Simulation summary

- HfRhIn5 (P4/mmm): r2SCAN mean Bader basin volume (Hf) 17.8 Å³, mean Bader basin volume (Rh) 20.7 Å³, mean Bader basin volume (In) 22.5 Å³
- CaSb2 (Cmcm): r2SCAN+rVV10 mean Bader basin volume (Ca) 14.6 Å³, mean Bader basin volume (Sb) 34.8 Å³